Ir9V2Ti [P4/mmm, #123] | r2SCAN | first-neighbor distance r(V–Ir): 2.66 Å | shortest Ir–Ir bond length: 2.68 Å | first-neighbor distance r(Ti–Ir): 2.70 Å
SnPt2Ca5 [I4/mcm, #140] | r2SCAN | shortest Pt–Pt bond length: 2.75 Å | first-neighbor distance r(Ca–Pt): 2.97 Å | first-neighbor distance r(Ca–Sn): 3.35 Å
AlPd8Ta2 [Immm, #71] | r2SCAN | first-neighbor distance r(Pd–Al): 2.38 Å | shortest Pd–Pd bond length: 2.68 Å | first-neighbor distance r(Ta–Pd): 2.71 Å
ZnHg2Tl3F9 [P-3m1, #164] | r2SCAN | first-neighbor distance r(Zn–F): 2.01 Å | first-neighbor distance r(Hg–F): 2.27 Å | first-neighbor distance r(Tl–F): 3.00 Å
BaGeOF4 [Pbcm, #57] | r2SCAN | first-neighbor distance r(Ge–F): 1.80 Å | first-neighbor distance r(Ge–O): 1.81 Å | first-neighbor distance r(Ba–F): 2.62 Å
BiCaCs [P4/nmm, #129] | r²SCAN+rVV10 | first-neighbor distance r(Ca–Bi): 3.22 Å | first-neighbor distance r(Cs–Bi): 3.94 Å
Y7RuI12 [R-3] | r²SCAN+rVV10 | first-neighbor distance r(Y–Ru): 2.67 Å | first-neighbor distance r(Y–I): 3.03 Å
C40H16Br2N8O2 [C2, #5] | r²SCAN+rVV10 | first-neighbor distance r(H–O): 0.98 Å | first-neighbor distance r(C–H): 1.08 Å | first-neighbor distance r(C–N): 1.15 Å | first-neighbor distance r(C–O): 1.35 Å | shortest C–C bond length: 1.37 Å | first-neighbor distance r(C–Br): 1.90 Å